Calculated properties

InSb2Te4, sheet, two layers, parallel, Te over Te by optPBE-vdW (remark: doubtful) => average DOS within approximately ±0.2 eV of the Fermi level 0.571 states/eV per atom
Pd8SbTe2 (C2/m) by DFT (r2SCAN) => N(E_F) 0.42 per eV per atom